* luzonite-type InGa₃As₄: GFN1-xTB (tight binding) cell volume 194.4 Å³, number of formula units Z 1